Crystal	Space group	System	Functional	Remark	Result
ScAlO₃	P2₁/m	-	r2SCAN	-	wavenumber of the highest-lying longitudinal polar phonon 905 cm⁻¹
C₃H₅ClN₄O₄	P2₁/c	-	r2SCAN+rVV10	-	hull distance 629 meV per atom; cohesive energy (E_coh) 4.08 eV atom⁻¹; volumetric mass density 1.85 g/cc
tetragonal MnIr (112)/cubic BAs (110) interface	-	-	r2SCAN+rVV10	this method failed a lab check: work of separation	work of separation 3.11 J m-2
Eu₂ZnAl₇	P4mm	-	r2SCAN	-	⟨q_Bader⟩(Eu) 1.23 e; ⟨q_Bader⟩(Zn) -1.69 e
Cr(PO₄)F	P1̄	-	r2SCAN+U	-	depth of the other spin channel's band edge below the valence band maximum 0.48 eV; E_CBM(opposite spin) − E_CBM 2.12 eV
CuC₂N₃	Cmcm	+1% biaxial strain parallel to (010)	r2SCAN+D3(BJ)	-	strain energy per atom 0.408 meV per atom; average of the two in-plane principal stresses (tension taken as positive) 0.517 GPa
BaCu9Ge4	I4/mcm	-	r2SCAN	-	Drude plasma frequency 3.27 eV; RMS Fermi velocity 5.84 ×10⁵ m/s; ρ0λ product 28.0 ×10⁻¹⁶ Ω m²; lowest free-carrier plasma energy 2.99 eV; largest principal value of ωp 3.39 eV; resistivity × MFP along the best axis 25.2 ×10⁻¹⁶ Ω m²
amorphous Si70Al24B6 oxynitride with 68% N	-	-	r2SCAN+rVV10	a learned potential made the glass; this method failed its lab check; its conductivities tend to be low	harmonic (Allen-Feldman) thermal conductivity at 600 K 1.67 W m⁻¹ K⁻¹